compound, space group, theory, result
triclinic Hg2PtBr6, P-1, r2SCAN+rVV10, cell volume V (9 atoms) 255.6 Å³
ZrSnPtS6, P3m1, HSE06+D3(BJ), conventional cell volume 180.2 Å³; number of atoms in the cell 9
monoclinic Sc2Fe3RuC2P2, Cm, PET-OMat-S (machine-learned potential), cell volume (20 atoms) 245.9 Å³; volume per atom 12.29 Å³
rhombohedral KLi2As, R-3m, LDA, "cell volume V (hexagonal axes, Z = 3) 262.7 Å³"
tetragonal La16RuBi11Te4, I4/mmm, r2SCAN+rVV10, volume of the unit cell 2250 Å³; number of formula units Z 2; volume per atom 35.15 Å³
cubic HfVF6, Fm-3m, r²SCAN, unit cell volume (Z = 4) 536.3 Å³
L10 PtPd, -, EAM (force field), unit cell volume (Z = 1) 29.49 Å³
cubic CaB6, Pm-3m, r²SCAN, cell volume V 70.77 Å³; number of formula units Z 1
Mg2SiO4, P-3m1, r2SCAN+D3(BJ), volume of the unit cell 144.0 Å³; number of formula units Z 2
orthorhombic ZrZn5, Cmmm, r²SCAN, volume of the conventional unit cell 187.5 Å³; number of formula units Z 2
rhombohedral Li4Sn2Si3O12, R-3c, r²SCAN, "unit cell volume (hexagonal axes, 126 atoms) 1450 Å³; volume per atom 11.51 Å³"
orthorhombic ordered In0.75Ga0.25Te, Cmcm, r²SCAN, unit cell volume 1050 Å³; number of atoms in the cell 32; volume per atom 32.82 Å³